Simulation summary

r2SCAN+rVV10 predicts that a-Ga0.41Sn0.38Zn0.21O1.585 (remark: a learned potential made the glass) has a harmonic specific heat at 100 K of 0.183 J g⁻¹ K⁻¹, a harmonic specific heat at 150 K of 0.272 J g⁻¹ K⁻¹, a harmonic specific heat at 200 K of 0.341 J g⁻¹ K⁻¹, a harmonic specific heat at 250 K of 0.394 J g⁻¹ K⁻¹, a harmonic specific heat at 300 K of 0.432 J g⁻¹ K⁻¹ and a harmonic specific heat at 400 K of 0.482 J g⁻¹ K⁻¹.